{"formula": "(11-20)-oriented CdInSbSe surface", "sg": "No. 160", "case": "13.4 Å slab", "xc": "LAK", "surface electron affinity [eV]": 4.0}
{"formula": "Ir2SiO6", "sg": "No. 193", "xc": "r2SCAN", "remark": "the magnetic order is undecided", "net moment [μB/atom]": 0.0}
{"formula": "Zr2MnCoIr2Al2", "sg": "P-4m2", "xc": "r2SCAN", "sizes of spin moments (with spin-orbit coupling, Mn) [μB]": 3.79, "sizes of spin moments (with spin-orbit coupling, Co) [μB]": 1.67, "net spin moment (with spin-orbit coupling) [μB per formula unit]": 2.16}
{"formula": "Pt2ZrGa", "sg": "No. 194", "xc": "r2SCAN", "field gradient Vzz (Zr) [×10²¹ V/m²]": -7.43, "field gradient's asymmetry (Zr)": 0.00, "quadrupole coupling size (Zr) [MHz]": 31.6, "highest NQR line (Zr) [MHz]": 9.49, "field gradient Vzz (Ga) [×10²¹ V/m²]": 10.9, "field gradient's asymmetry (Ga)": 0.00}